| Compound | Symmetry | Theory | Result |
|---|---|---|---|
| GaAuSr₂P | No. 11 | r2SCAN+rVV10 | mean Bader effective charge QB of Sr 1.40 e; mean Bader effective charge QB of Au -1.33 e; mean Bader effective charge QB of Ga 0.26 e; mean Bader effective charge QB of P -1.73 e |
| Ni₂LiTeO₆ | No. 146 | r2SCAN+U | mean Bader effective charge QB of Li 0.91 e; mean Bader effective charge QB of Ni 1.42 e; mean Bader effective charge QB of Te 3.38 e; mean Bader effective charge QB of O -1.19 e |
| Yb2CdGe2 | P4/mbm | r²SCAN | mean Bader effective charge QB of Yb 1.36 e; mean Bader effective charge QB of Cd -0.34 e; mean Bader effective charge QB of Ge -1.19 e |
| Au₈Mn | No. 139 | r²SCAN | mean Bader effective charge QB of Mn 1.12 e; mean Bader effective charge QB of Au -0.14 e |
| BaBiAuTe3 | P21/m | r2SCAN+rVV10 | mean Bader effective charge QB of Ba 1.39 e; mean Bader effective charge QB of Bi 0.90 e; mean Bader effective charge QB of Au -0.28 e; mean Bader effective charge QB of Te -0.67 e |
| AuTiSc₂O | No. 123 | r²SCAN | mean Bader effective charge QB of Sc 1.55 e; mean Bader effective charge QB of Ti 1.22 e; mean Bader effective charge QB of Au -2.75 e; mean Bader effective charge QB of O -1.57 e |
| Al₁₇Cr₁₂ | No. 217 | r²SCAN | mean Bader effective charge QB of Cr -0.50 e; mean Bader effective charge QB of Al 0.35 e |
| K3Ru2Br9 | P63/m | r2SCAN+rVV10 | mean Bader effective charge QB of K 0.86 e; mean Bader effective charge QB of Ru 0.86 e; mean Bader effective charge QB of Br -0.48 e |
| La₄N₃S | No. 166 | r²SCAN | mean Bader effective charge QB of La 1.72 e; mean Bader effective charge QB of N -1.84 e; mean Bader effective charge QB of S -1.37 e |
| GaIr₂Ni₄Si | No. 115 | r²SCAN | mean Bader effective charge QB of Ni 0.12 e; mean Bader effective charge QB of Ir -1.06 e; mean Bader effective charge QB of Ga 0.63 e; mean Bader effective charge QB of Si 1.03 e |
| Al₁₁Ba | No. 141 | r²SCAN | mean Bader effective charge QB of Ba 1.12 e; mean Bader effective charge QB of Al -0.10 e |
| HfGaLiBr₆ | No. 163 | r2SCAN+rVV10 | mean Bader effective charge QB of Li 0.91 e; mean Bader effective charge QB of Ga 0.72 e; mean Bader effective charge QB of Hf 2.32 e; mean Bader effective charge QB of Br -0.66 e |
| Li3BaSb2 | C2/m | r2SCAN+rVV10 | mean Bader effective charge QB of Li 0.86 e; mean Bader effective charge QB of Ba 1.29 e; mean Bader effective charge QB of Sb -1.93 e |
| Ga₃Cu₂Ba₃ | No. 12 | r²SCAN | mean Bader effective charge QB of Ba 1.15 e; mean Bader effective charge QB of Cu -0.53 e; mean Bader effective charge QB of Ga -0.80 e |
| AlGa₂Y | No. 63 | r²SCAN | mean Bader effective charge QB of Y 1.52 e; mean Bader effective charge QB of Ga -1.13 e; mean Bader effective charge QB of Al 0.74 e |
| CaScMg2Pd4 | R-3m | r²SCAN | mean Bader effective charge QB of Ca 1.33 e; mean Bader effective charge QB of Sc 1.64 e; mean Bader effective charge QB of Mg 1.54 e; mean Bader effective charge QB of Pd -1.51 e |
| Tb3ReO7 | Amm2 | r²SCAN | mean Bader effective charge QB of Tb 2.21 e; mean Bader effective charge QB of Re 2.56 e; mean Bader effective charge QB of O -1.31 e |
| TaUB₄ | No. 191 | r²SCAN | mean Bader effective charge QB of U 1.17 e; mean Bader effective charge QB of Ta 1.59 e; mean Bader effective charge QB of B -0.69 e |
| WCuCa₂O₆ | No. 14 | r2SCAN+U | mean Bader effective charge QB of Ca 1.61 e; mean Bader effective charge QB of Cu 1.29 e; mean Bader effective charge QB of W 3.16 e; mean Bader effective charge QB of O -1.28 e |
| GaZn₂Ni₂ | No. 12 | r²SCAN | mean Bader effective charge QB of Ni -0.30 e; mean Bader effective charge QB of Zn 0.18 e; mean Bader effective charge QB of Ga 0.25 e |
| KGeON | No. 29 | r²SCAN | mean Bader effective charge QB of K 0.83 e; mean Bader effective charge QB of Ge 2.21 e; mean Bader effective charge QB of O -1.37 e; mean Bader effective charge QB of N -1.68 e |
| La₄SiPBr₂ | No. 10 | r2SCAN+rVV10 | mean Bader effective charge QB of La 1.44 e; mean Bader effective charge QB of Si -2.01 e; mean Bader effective charge QB of P -1.94 e; mean Bader effective charge QB of Br -0.91 e |
| La2NiAuC | P4/mmm | r²SCAN | mean Bader effective charge QB of La 1.53 e; mean Bader effective charge QB of Ni -0.18 e; mean Bader effective charge QB of Au -1.41 e; mean Bader effective charge QB of C -1.47 e |
| Pd₃Mg | No. 225 | r²SCAN | mean Bader effective charge QB of Mg 1.60 e; mean Bader effective charge QB of Pd -0.53 e |
| ZnRh₃Ti₂ | No. 164 | r²SCAN | mean Bader effective charge QB of Ti 1.52 e; mean Bader effective charge QB of Rh -1.10 e; mean Bader effective charge QB of Zn 0.25 e |
| La2MgIr4P3 | P-4m2 | r²SCAN | mean Bader effective charge QB of La 1.58 e; mean Bader effective charge QB of Mg 1.59 e; mean Bader effective charge QB of Ir -0.89 e; mean Bader effective charge QB of P -0.40 e |
| Ba3Ni4Ga4 | I-43m | r²SCAN | mean Bader effective charge QB of Ba 1.10 e; mean Bader effective charge QB of Ni -0.48 e; mean Bader effective charge QB of Ga -0.35 e |
| KCoAu₃C₆N₆ | No. 149 | r²SCAN | mean Bader effective charge QB of K 0.88 e; mean Bader effective charge QB of Co 1.49 e; mean Bader effective charge QB of Au 0.34 e; mean Bader effective charge QB of C 0.89 e; mean Bader effective charge QB of N -1.45 e |
| IrEu₂CaO₆ | No. 14 | r²SCAN | mean Bader effective charge QB of Ca 1.54 e; mean Bader effective charge QB of Eu 1.92 e; mean Bader effective charge QB of Ir 1.94 e; mean Bader effective charge QB of O -1.22 e |
| Ga₂Pt₂Hf | No. 59 | r²SCAN | mean Bader effective charge QB of Hf 1.88 e; mean Bader effective charge QB of Pt -1.46 e; mean Bader effective charge QB of Ga 0.52 e |
| Y₂S₃ | No. 167 | r2SCAN+rVV10 | mean Bader effective charge QB of Y 2.06 e; mean Bader effective charge QB of S -1.37 e |
| C₆H₁₆Br₄Cu₂N₂ | No. 14 | r2SCAN+rVV10 | mean Bader effective charge QB of N -1.11 e; mean Bader effective charge QB of H 0.17 e; mean Bader effective charge QB of Cu 0.51 e; mean Bader effective charge QB of C 0.17 e; mean Bader effective charge QB of Br -0.63 e |